DFT results

formula; theory; remark; valence band offset ΔEv (positive if lower in the substrate) [eV]; conduction band offset ΔEc (positive if lower in the substrate) [eV]
F-43m copper(I) bromide (100)/P-4m2 InGaAs2(001) [zincblende (100)] heterointerface, lattice match 3; r2SCAN+rVV10; not checked against measurements; 0.66; 1.29